DFT results

* Ni2CoSe2 in Ibam, No. 72: r²SCAN largest sphere-integrated spin magnetisation 0.62 Bohr magnetons
* SrAg2PbCl6 in R-3, No. 148, under uniaxial strain of -1.5% in the [1-100] direction: r²SCAN lowest zone-center optical phonon frequency (negative if imaginary) 37.04 cm^-1
* V3Cr3Sn2 in R32, No. 155: r²SCAN absolute local spin moment on V including SOC 2.07 Bohr magnetons, absolute local spin moment on Cr including SOC 3.02 Bohr magnetons, total spin magnetic moment with spin-orbit coupling 0.42 μB per formula unit
* LiPdRhO4 in Imma, No. 74: r²SCAN Li-site Vzz 0.032 ×10²¹ V/m², (Vxx − Vyy)/Vzz at the Li site 0.99, abs(CQ) for Li 0.031 MHz, highest pure quadrupole resonance frequency of lithium 0.018 MHz, Rh-site Vzz 3.88 ×10²¹ V/m², (Vxx − Vyy)/Vzz at the Rh site 0.56
* CaInF5 in Immm, No. 71: r²SCAN volume 16.7 Å3/atom
* CaMgGe in Pnma: r²SCAN volume 23.1 Å3/atom
* LaFe2Al8 in Pbam, No. 55: r²SCAN La-site Vzz -8.67 ×10²¹ V/m², (Vxx − Vyy)/Vzz at the La site 0.43, abs(CQ) for La 43.2 MHz, highest pure quadrupole resonance frequency of lanthanum 9.08 MHz
* Ag3Cr(PO4)2 in C2/m: r²SCAN+U density 5.66 g/cm³